First-principles data

Conduction-band electrons in TlBe₂F₅ (C2/c) was studied in HSE06+SOC, where its thermopower at 600 K for a doping level of 1e+18 cm⁻³ equals -561 μV/K, its thermopower at 600 K for a doping level of 1e+19 cm⁻³ equals -364 μV/K and its thermopower at 600 K for a doping level of 1e+20 cm⁻³ equals -177 μV/K.
Within r2SCAN+rVV10, GdBr₂Cl (C2/m) is found to have an atomic volume of 34.2 Å³ per atom.
Within r2SCAN meta-GGA, Fe₆PdPt₅ (Immm) is found to have a stiffness matrix element C11 of 271 GPa, a stiffness matrix element C12 of 168 GPa, a stiffness matrix element C13 of 186 GPa, a stiffness matrix element C22 of 304 GPa, a stiffness matrix element C23 of 170 GPa and a stiffness matrix element C33 of 273 GPa.
KLa(NH2)4 (C2/c) was studied in r2SCAN meta-GGA, where its formation enthalpy equals -0.58 eV atom⁻¹.
NaSrCrF₆ (P2₁/c) was studied in r2SCAN+U, where its K0 equals 53 GPa.
Within r2SCAN+rVV10, La₆NiSb₂ (P6̄2m) is found to have an absolute value of eQV_zz/h at the antimony nucleus of 26.4 MHz and a highest ν_NQR(Sb) of 7.35 MHz.
BaAu₂P₄ (Fddd) was studied in r2SCAN+SOC (remark: The undoped crystal's own electrons and holes change the coefficient by 10 μV/K or more up to 10¹⁸ per cm³ at 600 K and up to 10¹⁹ at 900 K, and the second set's often at heavier doping and lower temperature too. Those values hang on the gap, and on giving electrons and holes the same relaxation time. r2SCAN usually makes a gap too narrow. HSE06 gives these bands a gap of 0.74 eV), where its σ/τ (undoped, 300 K) equals 0.00043 ×10¹⁸ per Ω m s, its σ/τ (undoped, 600 K) equals 0.14 ×10¹⁸ per Ω m s and its σ/τ (undoped, 900 K) equals 1.2 ×10¹⁸ per Ω m s.
Within r2SCAN+U, BaV4O9 (P2/c) is found to have a ΔG(*OH) of -0.29 eV, an overpotential for water oxidation to O₂ of 1.39 V and a free energy change from *OH to *O of 0.62 eV.
Within r2SCAN+SOC, holes in barium hexathiohypodiphosphate (P2₁/c) is found to have a thermopower at 900 K for a doping level of 1e+18 cm⁻³ of 803 μV/K, a thermopower at 900 K for a doping level of 1e+19 cm⁻³ of 604 μV/K, a thermopower at 900 K for a doping level of 1e+20 cm⁻³ of 406 μV/K and a thermopower at 900 K for a doping level of 1e+21 cm⁻³ of 210 μV/K.
Within r2SCAN meta-GGA, ScTiN₂ (R3̄m) is found to have a shear modulus of 193 GPa, a Young's modulus E of 462 GPa, a Poisson's ratio ν of 0.20, a theoretical density of 4.87 g cm⁻³, a bulk modulus B of 254 GPa and a Ranganathan–Ostoja-Starzewski anisotropy index of 0.00.
Within r2SCAN with HSE06 band edges, aluminum incorporated on the germanium sublattice in ZnGa₂GeN₄ (I4̄2m) (chemical potentials set by the host's decomposition products) (remark: further charges may be stable) is found to have a defect formation energy E^f for a mid-gap Fermi level of 1.10 eV.
The (101) surface of Cr3Al4 (I4/mmm) (ending in half a plane of Cr over Al and Cr) was studied in r2SCAN meta-GGA, where its change in distance of the outermost Cr atoms from the slab midplane on relaxation equals 0.19 Å.
Within HSE06 hybrid DFT, Ba₂AsP (Cm) is found to have a theoretical electronic band gap of 0.42 eV.
CdPbSe2 (Pmc21) was studied in r2SCAN meta-GGA, where its atomic volume equals 33.1 Å³ per atom.
Within r2SCAN meta-GGA, the (210) AgZnF₃ surface (Pm3̄m) (outermost layer AgF, subsurface ZnF₂, from the bulk band edges) is found to have an E_vac − E_CBM of 5.01 eV.
Within HSE06 hybrid DFT, silicon incorporated on the zirconium sublattice in polar orthorhombic zirconia is found to have a (2-/-) charge transition level above the VBM of 4.90 eV and a (2-/-) charge transition level below the CBM of 0.61 eV.
A two-dimensional (2D) nanosheet of Mo₄Te₅Se₂S was studied in DFT-LDA (remark: doubtful: it includes the strain energy of another functional's geometry), where its mixing energy relative to isostructural Mo₂SeS₃ and Mo₂Te₃Se sheets equals -1.145 meV per atom.
Within r2SCAN meta-GGA, NiPd3Cu4 (Immm) is found to have a mean Bader charge on nickel atoms of 0.13 e, a mean Bader charge on palladium atoms of -0.24 e and a mean Bader charge on copper atoms of 0.15 e.
Within r2SCAN+rVV10, BaLaAuTe₃ (Pnma) is found to have a barium 5p occupation number per atom of 6.0, a normalized first moment of the occupied Ba 5p projected density of states about the VBM of -13.52 eV, a lanthanum 5d occupation number per atom of 2.0, a lanthanum 4f occupation number per atom of 0.2, a normalized first moment of the occupied La 4f projected density of states about the VBM of -1.27 eV and a gold 5d occupation number per atom of 9.8.
Within r2SCAN+rVV10, ZnGeSe₂ (P3m1) is found to have a stiffness matrix element C11 of 104 GPa, a stiffness matrix element C12 of 37.5 GPa, a stiffness matrix element C13 of 31.0 GPa, a stiffness matrix element C33 of 71.6 GPa, a stiffness matrix element C44 of 24.8 GPa and a stiffness matrix element C14 of 11.1 GPa.
calcium manganite (Cmcm) was studied in r2SCAN+U, where its hole effective density of states (Nv) at 300 K equals 1.5e+20 cm^-3, its spacing between the uppermost valence band and the next one of like spin equals 0.29 eV and its energy spacing ΔE between the α- and β-spin valence-band tops equals 0.28 eV.
LaCuBi₂ (P4/nmm) was studied in r2SCAN+rVV10, where its absolute value of eQV_zz/h at the copper nucleus equals 0.389 MHz and its highest ν_NQR(Cu) equals 0.195 MHz.
Y₆MgRh₂ (Immm) was studied in r2SCAN meta-GGA, where its reflection dip wavelength λ_dip equals 720 nm and its reflectance at the local minimum of the reflection spectrum equals 53 %.
BaZrGe₂O₇ (C2) was studied in r2SCAN meta-GGA (remark: signs depend on the cell's orientation), where its ionic contribution to the Pockels coefficient r43 equals -1.98 pm/V, its ionic contribution to the Pockels coefficient r32 equals -1.96 pm/V, its ionic contribution to the Pockels coefficient r41 equals 1.30 pm/V, its ionic contribution to the Pockels coefficient r12 equals -1.03 pm/V, its ionic contribution to the Pockels coefficient r52 equals 0.52 pm/V and its ionic contribution to the Pockels coefficient r22 equals -0.02 pm/V.